First-principles data

formula  space group  method  density of states at the Fermi energy [per eV per atom]
LaMg9Ag2  I41/amd  DFT (r2SCAN)  0.41
titanium iridium silicide Ti3Ir2Si3  Cmcm  DFT (r2SCAN)  0.60
VIr7 intermetallic  Fm-3m  DFT (r2SCAN)  0.66
Mn4O7F  P1  r2SCAN+U  0.031
CoCuSn4 intermetallic  P4/mmm  DFT (r2SCAN)  0.31
copper gold germanide Cu6AuGe2  P-62m  DFT (r2SCAN)  0.26
silver gold bromide AgAuBr3  P-1  r2SCAN+rVV10  0.24
Hf5Al intermetallic  Cmmm  DFT (r2SCAN)  0.97
Zr2NbAl intermetallic  P4/mmm  DFT (r2SCAN)  1.07
copper iron chromium telluride CuFeCrTe4  P4122  DFT (r2SCAN)  0.43
MnRh4Ga3  Pmmm  DFT (r2SCAN)  0.19
titanium niobium telluride TiNb4Te8  P63/mmc  r2SCAN+rVV10  0.35